Calculated properties

Task: estimate the r2SCAN+rVV10 result for Cs3SbBr6 [Fm-3m].
Answer: quadrupolar coupling at the ¹²¹Sb nucleus 0.00 mm/s